compound  symmetry  functional  electron effective mass m* [m_0]
Br3CuSn  C2/m  r²SCAN+rVV10  0.79